First-principles data

r²SCAN with HSE06 band edges predicts that antisite Zr on the Sr sublattice in O16 Sr2 Zr7 (R-3) (remark: further charges may be stable) has a transition level above valence band (+2/0) of 4.29 eV and a transition level below conduction band (+2/0) of 1.38 eV. DFT-r2SCAN predicts that C3 Sc2 Ti2 (C2/m) has a states at the Fermi level per eV per atom of its element (Sc 3d) of 0.61, a states at the Fermi level per eV per atom of its element (Ti 3d) of 0.46 and a states at the Fermi level per eV per atom of its element (C 2p) of 0.11. OFR2 predicts that Y6LuScO2 (Fm-3m) has a density of states within about 0.4 eV of the Fermi level of 1.156 states/eV per atom and an energy of mixing from Y3ScO and Y3LuO in the Pm-3m structure of 1.054 meV/atom. r²SCAN+rVV10 predicts that In2 Po4 Ra1 (I422) has a mean Bader charge (Ra) of 1.43 e, a mean Bader charge (In) of 0.65 e and a mean Bader charge (Po) of -0.68 e. DFT-PBE predicts that H1 K1 (Fm-3m) has a computed least direct gap of 3.43 eV. DFT-r2SCAN predicts that CaIn2O4 (Cmcm) has a rms displacement along one axis at 298 K (Ca) of 0.082 Å, a rms displacement along one axis at 298 K (In) of 0.065 Å and a rms displacement along one axis at 298 K (O) of 0.079 Å. r²SCAN+rVV10 predicts that Ni1 Se2 V1 (P21/c) has a field gradient Vzz (Ni) of 2.85 ×10²¹ V/m², a field gradient's asymmetry (Ni) of 0.67, a quadrupole coupling size (Ni) of 11.2 MHz, a highest NQR line (Ni) of 5.99 MHz, a field gradient Vzz (V) of -3.30 ×10²¹ V/m² and a field gradient's asymmetry (V) of 0.87. DFT-r2SCAN gives Hf3 Sn2 Zr1 (P-4m2) a lattice constant a of 4.145 Å, a lattice constant c of 7.851 Å, a density of 10.64 g/cm³, a mean distance to the nearest neighbour of 2.921 Å, a shortest distance from Zr to its first shell of neighbours of 2.931 Å and a longest distance from Zr to its first shell of neighbours of 3.024 Å.